Calculated properties

## RhSi2O(PO4)3 in P321
DFT-r2SCAN results
rms displacement at 298 K (Rh, c): 0.073 Å
rms displacement at 298 K (Rh, perpendicular to c): 0.071 Å
rms displacement at 298 K (Si, c): 0.073 Å
rms displacement at 298 K (Si, perpendicular to c): 0.075 Å
rms displacement at 298 K (P, c): 0.081 Å
rms displacement at 298 K (P, perpendicular to c): 0.074 Å

## SnCaS2F in P4/nmm
r2SCAN+rVV10 results
rms displacement at 298 K (Ca, c): 0.105 Å
rms displacement at 298 K (Ca, perpendicular to c): 0.085 Å
rms displacement at 298 K (Sn, c): 0.104 Å
rms displacement at 298 K (Sn, perpendicular to c): 0.088 Å
rms displacement at 298 K (S, c): 0.108 Å
rms displacement at 298 K (S, perpendicular to c): 0.100 Å